Simulation summary

Within Boltzmann equation in PET-MAD, on a structure that the potential relaxed and DFT didn't, KGa2SnP3 (space group P3m1) (temperature: 300) is found to have a mean phonon thermal conductivity κph at 300 K from the Peierls-Boltzmann equation with a learned interatomic potential of 9.84 W/(m K), a phonon thermal conductivity in the direction of highest conductivity at 300 K from Boltzmann transport calculations with an ML potential of 13.19 W/(m K), a smallest principal value of the MLIP-based BTE lattice thermal conductivity tensor at 300 K of 3.15 W/(m K), a ratio of κL along the most conductive direction to that along the least conductive at 300 K (Boltzmann transport, ML interatomic potential) of 4.19, an average lattice thermal conductivity without isotope scattering at 300 K from the Boltzmann transport equation with a machine-learned interatomic potential of 10.44 W/(m K) and an average fractional linewidth Γ/ω at T = 300 K from the phonon BTE with an ML potential of 0.75 %. monoclinic GaAlO3 (space group C2/m) (temperature: 300, grain: 20) was studied in Boltzmann equation in PET-MAD, on a structure that the potential relaxed and DFT didn't, where its mean phonon thermal conductivity κph at 300 K from the Peierls-Boltzmann equation with a learned interatomic potential equals 24.99 W/(m K), its phonon thermal conductivity in the direction of highest conductivity at 300 K from Boltzmann transport calculations with an ML potential equals 33.75 W/(m K), its smallest principal value of the MLIP-based BTE lattice thermal conductivity tensor at 300 K equals 18.18 W/(m K), its ratio of κL along the most conductive direction to that along the least conductive at 300 K (Boltzmann transport, ML interatomic potential) equals 1.86, its average lattice thermal conductivity without isotope scattering at 300 K from the Boltzmann transport equation with a machine-learned interatomic potential equals 25.35 W/(m K) and its average fractional linewidth Γ/ω at T = 300 K from the phonon BTE with an ML potential equals 0.95 %. sulvanite-type Cu3TaS4 (space group P-43m) (temperature: 300) was studied in Boltzmann equation in PET-MAD, on a structure that the potential relaxed and DFT didn't, where its mean phonon thermal conductivity κph at 300 K from the Peierls-Boltzmann equation with a learned interatomic potential equals 4.21 W/(m K), its phonon thermal conductivity in the direction of highest conductivity at 300 K from Boltzmann transport calculations with an ML potential equals 4.21 W/(m K), its smallest principal value of the MLIP-based BTE lattice thermal conductivity tensor at 300 K equals 4.21 W/(m K), its ratio of κL along the most conductive direction to that along the least conductive at 300 K (Boltzmann transport, ML interatomic potential) equals 1.00, its average lattice thermal conductivity without isotope scattering at 300 K from the Boltzmann transport equation with a machine-learned interatomic potential equals 4.24 W/(m K) and its average fractional linewidth Γ/ω at T = 300 K from the phonon BTE with an ML potential equals 2.94 %. Within Boltzmann equation in PET-MAD, on a structure that the potential relaxed and DFT didn't, Pt2S3Sr (space group No. 115) (temperature: 300) is found to have a mean phonon thermal conductivity κph at 300 K from the Peierls-Boltzmann equation with a learned interatomic potential of 6.76 W/(m K), a phonon thermal conductivity in the direction of highest conductivity at 300 K from Boltzmann transport calculations with an ML potential of 8.34 W/(m K), a smallest principal value of the MLIP-based BTE lattice thermal conductivity tensor at 300 K of 3.61 W/(m K), a ratio of κL along the most conductive direction to that along the least conductive at 300 K (Boltzmann transport, ML interatomic potential) of 2.31, an average lattice thermal conductivity without isotope scattering at 300 K from the Boltzmann transport equation with a machine-learned interatomic potential of 6.81 W/(m K) and an average fractional linewidth Γ/ω at T = 300 K from the phonon BTE with an ML potential of 1.37 %. Cd2InPS2 (space group No. 44) (temperature: 300) was studied in Boltzmann equation in PET-MAD, on a structure that the potential relaxed and DFT didn't, where its mean phonon thermal conductivity κph at 300 K from the Peierls-Boltzmann equation with a learned interatomic potential equals 12.80 W/(m K), its phonon thermal conductivity in the direction of highest conductivity at 300 K from Boltzmann transport calculations with an ML potential equals 13.90 W/(m K), its smallest principal value of the MLIP-based BTE lattice thermal conductivity tensor at 300 K equals 12.00 W/(m K), its ratio of κL along the most conductive direction to that along the least conductive at 300 K (Boltzmann transport, ML interatomic potential) equals 1.16, its average lattice thermal conductivity without isotope scattering at 300 K from the Boltzmann transport equation with a machine-learned interatomic potential equals 13.21 W/(m K) and its average fractional linewidth Γ/ω at T = 300 K from the phonon BTE with an ML potential equals 0.80 %. Within Boltzmann equation in PET-MAD, on a structure that the potential relaxed and DFT didn't, AgCdGaTe3 (space group No. 8) (temperature: 300) is found to have a mean phonon thermal conductivity κph at 300 K from the Peierls-Boltzmann equation with a learned interatomic potential of 2.37 W/(m K), a phonon thermal conductivity in the direction of highest conductivity at 300 K from Boltzmann transport calculations with an ML potential of 2.62 W/(m K), a smallest principal value of the MLIP-based BTE lattice thermal conductivity tensor at 300 K of 2.18 W/(m K), a ratio of κL along the most conductive direction to that along the least conductive at 300 K (Boltzmann transport, ML interatomic potential) of 1.20, an average lattice thermal conductivity without isotope scattering at 300 K from the Boltzmann transport equation with a machine-learned interatomic potential of 2.39 W/(m K) and an average fractional linewidth Γ/ω at T = 300 K from the phonon BTE with an ML potential of 2.92 %. Within Boltzmann equation in PET-OMat, on a structure that the potential relaxed and DFT didn't, O4TeZn (space group No. 13) (temperature: 300) is found to have a mean phonon thermal conductivity κph at 300 K from the Peierls-Boltzmann equation with a learned interatomic potential of 3.81 W/(m K), a phonon thermal conductivity in the direction of highest conductivity at 300 K from Boltzmann transport calculations with an ML potential of 5.20 W/(m K), a smallest principal value of the MLIP-based BTE lattice thermal conductivity tensor at 300 K of 3.04 W/(m K), a ratio of κL along the most conductive direction to that along the least conductive at 300 K (Boltzmann transport, ML interatomic potential) of 1.71, an average lattice thermal conductivity without isotope scattering at 300 K from the Boltzmann transport equation with a machine-learned interatomic potential of 3.85 W/(m K) and an average fractional linewidth Γ/ω at T = 300 K from the phonon BTE with an ML potential of 2.34 %. AlC2N4Na (space group No. 60) (temperature: 300) was studied in Boltzmann equation in PET-MAD, on a structure that the potential relaxed and DFT didn't, where its mean phonon thermal conductivity κph at 300 K from the Peierls-Boltzmann equation with a learned interatomic potential equals 5.78 W/(m K), its phonon thermal conductivity in the direction of highest conductivity at 300 K from Boltzmann transport calculations with an ML potential equals 6.58 W/(m K), its smallest principal value of the MLIP-based BTE lattice thermal conductivity tensor at 300 K equals 5.18 W/(m K), its ratio of κL along the most conductive direction to that along the least conductive at 300 K (Boltzmann transport, ML interatomic potential) equals 1.27, its average lattice thermal conductivity without isotope scattering at 300 K from the Boltzmann transport equation with a machine-learned interatomic potential equals 5.78 W/(m K) and its average fractional linewidth Γ/ω at T = 300 K from the phonon BTE with an ML potential equals 1.57 %. Within Boltzmann equation in PET-OMat, on a structure that the potential relaxed and DFT didn't, CrF3KO3V (space group No. 19) (temperature: 300) is found to have a mean phonon thermal conductivity κph at 300 K from the Peierls-Boltzmann equation with a learned interatomic potential of 1.37 W/(m K), a phonon thermal conductivity in the direction of highest conductivity at 300 K from Boltzmann transport calculations with an ML potential of 1.71 W/(m K), a smallest principal value of the MLIP-based BTE lattice thermal conductivity tensor at 300 K of 1.03 W/(m K), a ratio of κL along the most conductive direction to that along the least conductive at 300 K (Boltzmann transport, ML interatomic potential) of 1.66, an average lattice thermal conductivity without isotope scattering at 300 K from the Boltzmann transport equation with a machine-learned interatomic potential of 1.37 W/(m K) and an average fractional linewidth Γ/ω at T = 300 K from the phonon BTE with an ML potential of 3.49 %. Ga2KTe3Tl (space group No. 12) (temperature: 300) was studied in Boltzmann equation in PET-MAD, on a structure that the potential relaxed and DFT didn't, where its mean phonon thermal conductivity κph at 300 K from the Peierls-Boltzmann equation with a learned interatomic potential equals 0.64 W/(m K), its phonon thermal conductivity in the direction of highest conductivity at 300 K from Boltzmann transport calculations with an ML potential equals 0.87 W/(m K), its smallest principal value of the MLIP-based BTE lattice thermal conductivity tensor at 300 K equals 0.49 W/(m K), its ratio of κL along the most conductive direction to that along the least conductive at 300 K (Boltzmann transport, ML interatomic potential) equals 1.79, its average lattice thermal conductivity without isotope scattering at 300 K from the Boltzmann transport equation with a machine-learned interatomic potential equals 0.65 W/(m K) and its average fractional linewidth Γ/ω at T = 300 K from the phonon BTE with an ML potential equals 4.36 %. GeP2Zn (space group No. 115) (temperature: 300, grain: 20) was studied in Boltzmann equation in PET-MAD, on a structure that the potential relaxed and DFT didn't, where its mean phonon thermal conductivity κph at 300 K from the Peierls-Boltzmann equation with a learned interatomic potential equals 50.34 W/(m K), its phonon thermal conductivity in the direction of highest conductivity at 300 K from Boltzmann transport calculations with an ML potential equals 52.00 W/(m K), its smallest principal value of the MLIP-based BTE lattice thermal conductivity tensor at 300 K equals 47.03 W/(m K), its ratio of κL along the most conductive direction to that along the least conductive at 300 K (Boltzmann transport, ML interatomic potential) equals 1.11, its average lattice thermal conductivity without isotope scattering at 300 K from the Boltzmann transport equation with a machine-learned interatomic potential equals 57.57 W/(m K) and its average fractional linewidth Γ/ω at T = 300 K from the phonon BTE with an ML potential equals 0.70 %. When GeP2Zn (chalcopyrite, I-42d) is measured, the thermal conductivity is 0.35 W/(cm K) (single crystal).